DFT results

Formula	Symmetry	Method	Remark	Result
Ta2WGe2	P4/mbm	r²SCAN+SOC	-	cell volume V 160.4 Å³; number of atoms in the cell 10
zinc-blende SnC	-	PET-OMAD-S (machine-learned potential)	-	cell volume V 127.5 Å³; number of formula units Z 4; volume per atom 15.94 Å³
Rb2CaSnCl5Br	Amm2	DFT-LDA	-	cell volume V 628.9 Å³; number of atoms in the cell 20
PbCl2-type BaBrCl	-	r²SCAN+rVV10	-	unit cell volume 387.7 Å³; number of atoms in the cell 12
Sr16Zn7PbP16	P1	HSEsol	-	cell volume (Z = 1) 1021 Å³; volume per atom 25.53 Å³
NbTaB2	Pmc21	DFT-LDA	-	unit cell volume 88.16 Å³; number of formula units Z 2
LiCaBrCl2	P21/m	r²SCAN+rVV10	-	cell volume 260.2 Å³; number of formula units Z 2
AlB2N3	P3m1	DFT-LDA	-	unit cell volume 43.04 Å³; number of formula units Z 1
TiNbAlN	P-6m2	DFT-LDA	-	cell volume V 105.9 Å³; number of atoms in the cell 8
LuCuBiI	P3m1	DFT (PBEsol)	-	unit cell volume (4 atoms) 116.6 Å³
WMoS2Se2	Pm	PBE+D3(BJ)	-	volume of the conventional unit cell 111.0 Å³; number of atoms in the cell 6
Ba2CaTi3F18	Immm	r2SCAN meta-GGA	-	volume of the conventional unit cell (Z = 2) 985.3 Å³
ZnCdAs2O7	Cc	r2SCAN meta-GGA	-	unit cell volume (44 atoms) 564.9 Å³
YCd4O(BO3)3	Cm	HSE06+D3	-	unit cell volume 420.1 Å³; number of atoms in the cell 36
CoB	P-6m2	DFT (PBEsol)	-	cell volume V 16.20 Å³; number of atoms in the cell 2; volume per atom 8.098 Å³
NaSbTe2	C2/m	DFT (PBEsol)	doubtful: it relaxed to a cell whose proportions differ from the given one's by over 8%	cell volume 247.0 Å³; number of formula units Z 2; volume per atom 30.88 Å³
Li2ClBr	Amm2	PET-OMAD-S (machine-learned potential)	-	volume of the conventional unit cell (8 atoms) 156.2 Å³
LaGa2	P6/mmm	DFT (PBEsol)	-	cell volume V (Z = 1) 69.25 Å³
Mn2Si2O7	C2/m	r²SCAN+U	-	conventional cell volume 244.0 Å³; number of formula units Z 2
Rb2InH5	P4/mmm	HSE06 hybrid DFT	-	volume of the unit cell (8 atoms) 159.1 Å³
Cu3Au-type La3In	-	DFT (PBEsol)	-	unit-cell volume (Z = 1) 122.3 Å³; volume per atom 30.59 Å³
Fe4Al3Si	P4/mmm	r2SCAN meta-GGA	-	volume of the unit cell (8 atoms) 94.88 Å³; volume per atom 11.86 Å³
BaPbHf2O6	I4mm	SevenNet-l3i5 (machine-learned potential)	-	conventional cell volume 294.7 Å³; number of atoms in the cell 20
TiMoGe4	F222	DFT (PBEsol)	-	cell volume V (Z = 4) 364.4 Å³; volume per atom 15.18 Å³